{"formula": "GdAlF6", "sg": "Fm-3m", "xc": "r2SCAN", "remark": "the magnetic order is undecided", "highest magnetic moment on any atom [μ_B]": 6.85, "μ_0M_s [T]": 0.63, "energy gain of the FM state over the most stable alternative spin configuration [meV per magnetic atom]": 0.0}
{"formula": "Mg2Ga3", "sg": "P4/mbm", "xc": "r2SCAN", "Im ε_inter at ħω = 0.5 eV": 72, "Im ε_inter at ħω = 0.75 eV": 53, "Im ε_inter at ħω = 1 eV": 21, "Im ε_inter at ħω = 1.25 eV": 27, "Im ε_inter at ħω = 1.5 eV": 28, "Im ε_inter at ħω = 2 eV": 29}
{"formula": "Ti10Ge3Si3", "sg": "P-62m", "xc": "r2SCAN", "elastic shear modulus [GPa]": 95.8, "modulus of elasticity in tension [GPa]": 235, "Poisson ratio (ν)": 0.23, "ρ [g/cc]": 5.17, "K [GPa]": 143, "elastic anisotropy (universal index)": 0.11}
{"formula": "Li4MnCr3O8", "sg": "C2/m", "xc": "r2SCAN+U", "spacing between the uppermost valence band and the next one of like spin [eV]": 0.42}
{"formula": "Mg6PdO8", "sg": "Fm-3m", "case": "temperature: 300", "xc": "HSE06", "lattice thermal conductivity (LTC) along the highest-LTC direction, HSE06-BTE, 300 K [W/(m·K)]": 15.53, "orientation-averaged phonon thermal conductivity at 300 K excluding phonon-isotope scattering (BTE with the HSE06 hybrid functional) [W/(m·K)]": 16.02, "relative contribution of four-phonon processes to the scattering of heat-carrying modes at 300 K, from the Boltzmann transport equation with HSE06 [%]": 4.4, "phonon mean free path at 50% cumulative lattice thermal conductivity at 300 K (BTE, HSE06) [nm]": 49.9, "κ_ph(300 K) along a from HSE06 Boltzmann transport calculations [W/(m·K)]": 15.53, "HSE06-BTE κ_l ∥ b at 300 K [W/(m·K)]": 15.53}
{"formula": "Au5InTe", "sg": "P4/mmm", "xc": "r2SCAN", "calculated band gap including spin-orbit coupling [eV]": 0.00}
{"formula": "Ca2AlCrO5", "sg": "Ima2", "xc": "r2SCAN+U and HSE06", "static k value": 12}
{"formula": "MgZnAl3", "sg": "P21/m", "xc": "r2SCAN", "C44 [GPa]": 25.8, "C55 [GPa]": 18.6, "C66 [GPa]": 9.8, "C15 [GPa]": -12.3, "C25 [GPa]": -2.7, "C35 [GPa]": 0.8}
{"formula": "HfPdAuGa", "sg": "F-43m", "xc": "r2SCAN", "N(E_F) including spin-orbit coupling [per eV per atom]": 0.37}
{"formula": "BaNi2Ga9", "sg": "P6/mmm", "xc": "r2SCAN", "DOS at E_F [per eV per atom]": 0.34}
{"formula": "ZrP2S7", "sg": "Fddd", "case": "at 300 K", "xc": "r2SCAN+rVV10", "third-order anharmonic force in classically sampled thermal configurations as a percent of the harmonic force": 15, "100 × τ_4ph⁻¹/τ_total⁻¹ for heat-carrying modes": 6, "tunnelling contribution as a percentage of thermal conductivity": 10}
{"formula": "La2Ir3Ge", "sg": "R-3m", "xc": "r2SCAN", "unscreened Drude plasma energy [eV]": 4.42, "minimum Drude plasma frequency over polarization directions [eV]": 3.95, "energy of the lowest plasmon mode [eV]": 13.38, "solar absorptance α_s (opaque) [%]": 40, "luminous transmittance T_lum for a 10 nm thin film [%]": 22, "spectral width of the hyperbolic regime [eV]": 0.00}